First-principles data

| formula | symmetry | case | functional | remark | result |
|---|---|---|---|---|---|
| Bi1 Ca2 O4 | Pbam, #55 | - | r2SCAN meta-GGA | - | E_form -2.33 eV per atom |
| BaLa2In2O7 | P42/mnm | La on In's site, in the growth that favours it most | r²SCAN with HSE06 band edges | - | ΔH_f (E_F = E_VBM + E_g/2) 1.14 eV |
| Cd1 Cl2 | R3̄m, #166 | - | PBE+D3 | without LO-TO splitting | highest-frequency Γ mode without LO–TO splitting 222 1/cm |
| TlSnSbBr6 | P42nm | - | r²SCAN+rVV10 | - | number of electrons in occupied 6s states per Tl atom 2.0; thallium 6s band centre (filled states only, valence band top at zero) -4.23 eV; number of electrons in occupied 6p states per Tl atom 0.8; number of electrons in occupied 5s states per Sn atom 1.9; tin 5s band centre (filled states only, valence band top at zero) -5.61 eV; number of electrons in occupied 5p states per Sn atom 1.5 |